r2SCAN predicts that Ca2HfTaN4 (R-3m) has a unit-cell volume (hexagonal axes, 24 atoms) of 299.5 Å³.
WC gives KAlH2 (Cmcm, orthorhombic) a volume of the unit cell (16 atoms) of 301.5 Å³.
r2SCAN predicts that Ag2In2TeSe3 (C2, monoclinic) has a volume of the conventional unit cell of 471.9 Å³ and a number of formula units Z of 2.
LDA gives NaBiTe2 (R-3m, rhombohedral) a unit cell volume (hexagonal axes, 12 atoms) of 373.8 Å³.
r2SCAN+rVV10 predicts that thallium antimony telluride (P-1, triclinic) has a volume of the unit cell of 544.6 Å³ and a number of atoms in the cell of 16.
r2SCAN gives Ba3CdSb2O9 (P-3m1, trigonal) a volume of the unit cell of 217.1 Å³ and a number of atoms in the cell of 15.
PBEsol gives B4Al3Sb4As3 (Imm2, orthorhombic) a cell volume V of 559.7 Å³ and a number of atoms in the cell of 28.
r2SCAN gives Nb5Sn3Ge (P6_3/mcm, hexagonal) a cell volume of 336.8 Å³ and a number of formula units Z of 2.
rVV10 gives C18H10Br2N2 (P2_1/c, monoclinic) a cell volume of 672.6 Å³ and a number of atoms in the cell of 64.
HSE12s gives CdAu5Ag2 (Immm, orthorhombic) a unit cell volume of 286.2 Å³ and a number of formula units Z of 2.
r2SCAN+D3(BJ)-ATM gives Y6PdBi2 (P-62m, hexagonal) a volume of the unit cell of 253.9 Å³, a number of atoms in the cell of 9 and a volume per atom of 28.21 Å³.
r2SCAN predicts that Cd4Si3GeP4As4 (P1, triclinic) has a cell volume V of 365.8 Å³ and a number of formula units Z of 1.
SOGGA gives Nb4W2Mo3 (P-3m1, trigonal) a cell volume V (9 atoms) of 145.5 Å³.
r2SCAN predicts that NH4Ga4F12 (I-43m, cubic) has a unit cell volume (42 atoms) of 475.0 Å³.
r2SCAN predicts that Au2Zr5N4 (R-3m, rhombohedral) has a volume of the conventional unit cell (hexagonal axes) of 470.9 Å³ and a number of formula units Z of 3.
HSE06 gives LaTlOSe2 (Aem2, orthorhombic) a unit cell volume (Z = 4) of 473.7 Å³.
PBEsol predicts that LiPdIn2 (Fm-3m, cubic) has a volume of the unit cell (Z = 4) of 276.3 Å³.
r2SCAN predicts that IrPtRu2Ni4Si4 (I4mm) (remark: doubtful: the cells may be in different spin or electronic states, so their differences needn't come from the stated change) has a volume of the unit cell of 294.7 Å³ and a number of formula units Z of 2.
r2SCAN gives ThCr2B6 (Immm, orthorhombic) a cell volume V (18 atoms) of 169.7 Å³.
HSE06 predicts that MgBeScF7 (R3) has a unit cell volume (hexagonal axes, 30 atoms) of 548.4 Å³.
MACE-MPA-0 (machine-learned potential) predicts that HfNi6Ge6 (P6/mmm) has a cell volume of 178.2 Å³ and a number of atoms in the cell of 13.
r2SCAN predicts that AgAuCu2F12 (C2, monoclinic) has a volume of the conventional unit cell of 384.6 Å³, a number of atoms in the cell of 32 and a volume per atom of 12.02 Å³.
PBE predicts that AuGaSe2 (P3m1) has a cell volume (Z = 1) of 107.3 Å³.
PBEsol+D3(BJ) predicts that ideal beta-cristobalite silica has a cell volume of 415.5 Å³, a number of formula units Z of 8 and a volume per atom of 17.31 Å³.